r²SCAN run on Ni₂ZnZr₂ (#127) finished: shear modulus = 48.9 GPa, Young's modulus = 131 GPa, Poisson ratio = 0.34, density = 7.57 g/cm³, hydrostatic bulk modulus = 140 GPa, universal anisotropy index = 0.28